At the r²SCAN level, tetragonal Ir12RuFe3 [P4/mmm] shows an electronic density of states at the Fermi level N(E_F) of 0.80 per eV per atom.
At the r²SCAN level, Ca2Rh3PtGe4 [P-4m2] shows a resistivity × MFP, worst axis of 24.2 ×10⁻¹⁶ Ω m².
According to r²SCAN, Cs2Pb(SO4)2 [R-3m] has a mean Bader atomic volume of cesium of 31.4 Å³, a mean Bader atomic volume of lead of 21.9 Å³, a mean Bader atomic volume of sulfur of 3.5 Å³ and a mean Bader atomic volume of oxygen of 15.8 Å³.
At the r²SCAN shifted to the HSE06 gap level, monoclinic AcInNa2F8 [P2/m] shows an energy at which direct absorption first reaches 1 per micrometre of 7.09 eV, a calculated offset of the absorption onset above the band gap of 0.29 eV, an energy at which direct absorption first reaches 10 per micrometre of 7.80 eV, an α at 589 nm (direct transitions only) of 0.00 per μm and an ideal solar cell efficiency η (thickness L = 0.5 μm, direct absorption) of 0.0 %.
At the r²SCAN level, tetragonal Al3La4O10 [I4/mmm] shows a real permittivity ε′ at 633 nm of 3.1 and an absorptive part ε_2 of the complex permittivity for 633 nm light of 1.7.
At the r²SCAN level, tetragonal Mo4V5Ta [P4/mmm] shows an average imaginary part of the interband relative permittivity (800–2500 nm) of 40.
At the HSE level, substitutional S on the O site in glassy TaO (atomic ratio Ta:O = 28.6:71.4) (remark: this method failed its lab check; a learned potential made the glass) shows a std. dev. of the +2/+1 charge transition level (above VBM, over sites) of 0.35 eV, a std. dev. of the +1/0 charge transition level (above VBM, over sites) of 0.26 eV, a std. dev. of the 0/-1 charge transition level (above VBM, over sites) of 0.14 eV and a std. dev. of the +2/0 charge transition level (above VBM, over sites) of 0.26 eV.
According to r²SCAN, hexagonal ZnKP [P-6m2] has a formation enthalpy of -0.58 eV/atom.
According to r²SCAN+rVV10, BaCuTaS4 [P21/m] has an average Ba Bader charge of 1.57 e, an average Cu Bader charge of 0.45 e, an average Ta Bader charge of 1.98 e and an average S Bader charge of -1.00 e.
According to r²SCAN shifted to the HSE06 gap + SOC, monoclinic Ba3O2At2 [C2/m] has an energy at which direct absorption first reaches 1 per micrometre of 3.45 eV, a calculated offset of the absorption onset above the band gap of 0.09 eV, an energy at which direct absorption first reaches 10 per micrometre of 4.47 eV, an α at 589 nm (direct transitions only) of 0.00 per μm and an ideal solar cell efficiency η (thickness L = 0.5 μm, direct absorption) of 1.5 %.
According to r²SCAN, hexagonal Al3FeTi3Ge2 [P-62m] has a net spin moment of 0.00 μB/atom.
At the r²SCAN + SOC level, rhombohedral Cr3GaMn2O8 [R-3m] shows a spin magnetisation of 0.08 T.
According to GGA-PBEsol, hexagonal GaV2B [P63/mmc] (constrained to the V2GaC lattice) has a single-crystal elastic constant C33 of 350.3 GPa, a single-crystal elastic constant C44 of 169.5 GPa, an isotropic Poisson ratio (VRH) of 0.251, a speed of sound (longitudinal, polycrystalline) of 7.596 km/s, a v_t (polycrystal) of 4.381 km/s and an elastic Debye temperature θ_D of 639.9 K.
At the PET-OMAD-S (machine-learned potential) level, rhombohedral ScLaPS [R3m] (remark: without LO-TO splitting) shows a highest Γ-point phonon frequency of 318 1/cm.
At the r²SCAN with HSE06 band edges level, interstitial Cu in monoclinic Cu2GeS3 [Cc] (in the growth that favours it most) (remark: further charges may be stable) shows a formation energy in the +1 charge state with the Fermi level at the valence band maximum of 1.02 eV and a formation energy in the -1 charge state with the Fermi level at the valence band maximum of 3.38 eV.
According to r²SCAN, orthorhombic Zn9Ni4La11 [Cmmm] has an electronic density of states at the Fermi level N(E_F) of 0.73 per eV per atom.
According to r²SCAN+U, rhombohedral NpMg3Rb2F12 [R-3m] has an atomic volume of 14.7 Å3/atom.
At the HSE level, tetragonal ZnPt5Co4 [P4/mmm] (remark: doubtful: the cells may be in different spin or electronic states, so their differences needn't come from the stated change) shows an electronic density of states near the Fermi level (within about 0.2 eV) of 0.365 states/eV per atom, a spin polarisation of the electronic states near the Fermi level of -40.09 % and a largest atomic spin magnetic moment of 2.411 Bohr magnetons.
At the r²SCAN level, the (100) surface of monoclinic Cr16NiBeCd6S32 [Cm] (remark: may be polar) shows a specific surface energy of 0.97 J m-2.
According to r²SCAN shifted to the HSE06 gap, Ba2LuPaO6 [Fm-3m] has an energy at which direct absorption first reaches 10 per micrometre of 6.68 eV, an α at 589 nm (direct transitions only) of 0.00 per μm and an ideal solar cell efficiency η (thickness L = 0.5 μm, direct absorption) of 0.0 %.
At the r²SCAN+rVV10 level, Ag2HgGeSe2S2 [Fmm2] shows an electron effective mass along b of 0.061 m0, an electron effective mass along a of 0.066 m0 and an electron mass parallel to the c-axis of 0.10 m0.
At the GGA-PBEsol level, the (312) surface of tetragonal Ir5Ta4As5 [I-4] (remark: may be polar) shows a specific surface energy of 1.95 J m-2.
According to HSE06 + SOC, rock salt GeSe has a σ/τ at zero doping and T = 300 K of 0.11 ×10¹⁸ per Ω m s, a σ/τ at zero doping and T = 600 K of 1.2 ×10¹⁸ per Ω m s and a σ/τ at zero doping and T = 900 K of 3.5 ×10¹⁸ per Ω m s.
At the r²SCAN+rVV10 level, monoclinic ZrHfSeS5 [Pm] (temperature: 600 K) shows a lattice contribution to the thermal conductivity of 4.2 W m-1 K-1, a phonon thermal conductivity of the isotopically pure crystal of 4.2 W m-1 K-1, a polycrystalline lattice thermal conductivity (100 nm grain size) of 2.9 W m-1 K-1, a lattice component of thermal diffusivity of 2.2 mm²/s, a C_V of 1.89 MJ/(m³ K) and a heat-capacity-weighted anharmonic phonon linewidth as a percentage of frequency of 3.2.
At the r²SCAN level, Sn3P4 [C2/m] shows a formation enthalpy of 0.04 eV/atom.
According to r²SCAN+U, orthorhombic CrMgO3 [Pnma] has a T_C of 224 K, a molecular-field ordering temperature of 317 K, a θ_CW of 317 K, a magnon bandwidth of 156 meV, a magnon stiffness of 203 meV Å² and an exchange constant A of 3.5 pJ/m.
At the r²SCAN level, tetragonal RhLaAsF [P4/nmm] shows an average imaginary part of the interband relative permittivity (800–2500 nm) of 14.
According to r²SCAN, MnFe14Ge [Cmmm] has a d(log moment)/d(log volume) of 0.83 and an inverse volume compressibility of 144 GPa.
At the r²SCAN level, tetragonal GaInRh4Sc2 [P4/mmm] shows a bulk elastic modulus of 173 GPa.
At the r²SCAN+rVV10 level, orthorhombic PtCs2Cl3F [Amm2] shows a density-of-states mass of conduction electrons of 2.1 m0, a N_c at 300 K of 7.8e+19 cm⁻³, an energy separation between the two lowest conduction bands of 2.52 eV, a hole mass of 16 m0, a m_h* (DOS) of 13 m0 and an effective density of states in the valence band at 300 K of 1.1e+21 cm⁻³.
According to r²SCAN, monoclinic Mo2NbTa2 [C2/m] has an Im ε_inter at ħω = 0.5 eV of 88, an Im ε_inter at ħω = 0.75 eV of 59, an Im ε_inter at ħω = 1 eV of 49, an Im ε_inter at ħω = 1.25 eV of 39, an Im ε_inter at ħω = 1.5 eV of 27 and an Im ε_inter at ħω = 2 eV of 22.
At the r²SCAN level, Mg5VRh6 [Cmmm] shows an elastic stiffness constant C44 of 79.1 GPa, an elastic stiffness constant C55 of 78.6 GPa and an elastic stiffness constant C66 of 64.4 GPa.